1. Sr4MgAg3 (Pmm2): DFT-r2SCAN product of resistivity and electron mean free path along the least favourable axis 30.7 ×10⁻¹⁶ Ω m²
2. La2Mg2Al15 (R-3m): DFT-r2SCAN product of resistivity and electron mean free path along the least favourable axis 16.7 ×10⁻¹⁶ Ω m²
3. YAu2Ga2 (I4/mmm): DFT-r2SCAN product of resistivity and electron mean free path along the least favourable axis 16.7 ×10⁻¹⁶ Ω m²
4. BaIn6Sn (P4/mmm): DFT-r2SCAN product of resistivity and electron mean free path along the least favourable axis 55.1 ×10⁻¹⁶ Ω m²
5. Hf2Nb3P2 (C2/m): DFT-r2SCAN product of resistivity and electron mean free path along the least favourable axis 20.5 ×10⁻¹⁶ Ω m²
6. Ca2Ni5Zn12 (R-3m): DFT-r2SCAN product of resistivity and electron mean free path along the least favourable axis 19.2 ×10⁻¹⁶ Ω m²
7. Fe2Pt9Au (P4/mmm): DFT-r2SCAN product of resistivity and electron mean free path along the least favourable axis 13.7 ×10⁻¹⁶ Ω m², current spin polarization 27 %
8. Ba4ONF2 (P2/m): DFT-r2SCAN product of resistivity and electron mean free path along the least favourable axis 27.5 ×10⁻¹⁶ Ω m²
9. DyCrB4 (Pbam): DFT-r2SCAN product of resistivity and electron mean free path along the least favourable axis 274 ×10⁻¹⁶ Ω m²
10. MgZr4InN2 (P-6m2): DFT-r2SCAN product of resistivity and electron mean free path along the least favourable axis 25.3 ×10⁻¹⁶ Ω m²
11. MnPd7As2 (I4/mmm): DFT-r2SCAN product of resistivity and electron mean free path along the least favourable axis 17.5 ×10⁻¹⁶ Ω m², current spin polarization 20 %
12. La4MgFe (Immm): DFT-r2SCAN product of resistivity and electron mean free path along the least favourable axis 35.9 ×10⁻¹⁶ Ω m², current spin polarization 11 %
13. BaMg3Ag (P6_3/mmc): DFT-r2SCAN product of resistivity and electron mean free path along the least favourable axis 18.2 ×10⁻¹⁶ Ω m²
14. V6WAl (Amm2): DFT-r2SCAN product of resistivity and electron mean free path along the least favourable axis 15.8 ×10⁻¹⁶ Ω m², current spin polarization 6 %
15. Ba5Cu2Ga (I4/mcm): DFT-r2SCAN product of resistivity and electron mean free path along the least favourable axis 46.9 ×10⁻¹⁶ Ω m², current spin polarization 7 %
16. Ba4AgZn3 (Pmm2): DFT-r2SCAN product of resistivity and electron mean free path along the least favourable axis 44.7 ×10⁻¹⁶ Ω m²
17. Bi2AuSe2 (P21/m): r²SCAN+rVV10 product of resistivity and electron mean free path along the least favourable axis 158 ×10⁻¹⁶ Ω m²
18. La3Pt5Al6 (Pmmn): DFT-r2SCAN product of resistivity and electron mean free path along the least favourable axis 50.4 ×10⁻¹⁶ Ω m²
19. Ba3SrAg4 (Pmm2): DFT-r2SCAN product of resistivity and electron mean free path along the least favourable axis 36.2 ×10⁻¹⁶ Ω m²
20. Hf3Fe2Ag (P4/mmm): DFT-r2SCAN product of resistivity and electron mean free path along the least favourable axis 101 ×10⁻¹⁶ Ω m²
21. Sc5ZrSb6 (C2/m): r²SCAN+rVV10 product of resistivity and electron mean free path along the least favourable axis 31.7 ×10⁻¹⁶ Ω m²
22. UPTe (I4/mmm): DFT-r2SCAN product of resistivity and electron mean free path along the least favourable axis 209 ×10⁻¹⁶ Ω m²
23. Zr2PdPt (Pmn2_1): DFT-r2SCAN product of resistivity and electron mean free path along the least favourable axis 23.5 ×10⁻¹⁶ Ω m²
24. Mg3IrPt2 (Cmmm): DFT-r2SCAN product of resistivity and electron mean free path along the least favourable axis 16.3 ×10⁻¹⁶ Ω m²